SrCaInN (Cmcm) by r2SCAN -> volume of the unit cell (Z = 4) 390.2 Å³, volume per atom 24.39 Å³
LuCuHfS4 (P4_122) by r2SCAN -> volume of the unit cell 584.9 Å³, number of atoms in the cell 28
Ba2BiPuO6 (C2/m) by r2SCAN+U -> volume of the unit cell (20 atoms) 338.8 Å³
cubic CoSe2 (Pa-3) by r2SCAN+rVV10 -> volume of the unit cell (Z = 4) 200.4 Å³
HfAgCuIn (F-43m) by SCAN -> volume of the unit cell (16 atoms) 275.0 Å³
MgNi2AuN (P4/mmm) by HSE06 -> volume of the unit cell 60.14 Å³, number of atoms in the cell 5
Se2S (P1) by HSE06+D3 -> volume of the unit cell 195.9 Å³, number of atoms in the cell 6
CoRuAl2 (Fm-3m) by r2SCAN -> volume of the unit cell 197.2 Å³, number of formula units Z 4
Sc2GaP3 (P-6m2) by PBEsol -> volume of the unit cell 107.9 Å³, number of formula units Z 1
GeHf3O8 (Cmmm) by MACE-MPA-0 (machine-learned potential) -> volume of the unit cell 287.0 Å³, number of formula units Z 2, volume per atom 11.96 Å³
BiS2 (C2/m) by r2SCAN+rVV10 -> volume of the unit cell (12 atoms) 294.4 Å³
Hf6AlSiC4 (P-6m2) by WC -> volume of the unit cell 176.3 Å³, number of formula units Z 1